crystal, space group, method, remark, E_form [eV per atom]
trigonal BaCsI8Mn2, P-3, r²SCAN+U+rVV10, -, -1.13
tetragonal SiTe4Tl2Zn, I-42m, GGA-PBEsol, -, -0.24
CaAg2Te2, P-3m1, PBEsol+D3(BJ), -, -0.64
KCu2MnCl6, C2/c, r²SCAN+U+rVV10, -, -1.21
tetragonal AgCdCuSiTe4, I-4, r²SCAN+rVV10, -, -0.20
hexagonal Al3Ca3MnSi2, P-62m, r2SCAN meta-GGA, -, -0.40
orthorhombic Al2La2Sc, Cmmm, rVV10, doubtful: it includes the strain energy of another functional's geometry, -0.20
monoclinic CrNbSSe4, P21/m, r²SCAN+rVV10, -, -0.83
hexagonal C3CoN3Sr3, P63/m, PET-OMat-S (machine-learned potential), -, -0.68
tetragonal Cu2Ge, P4/nmm, r²SCAN+SOC, -, 0.08
KSr2Cr2F11, I4/mmm, r²SCAN+U, -, -3.52
hexagonal AgAs2Na5, P63/mmc, r²SCAN+rVV10, -, -0.46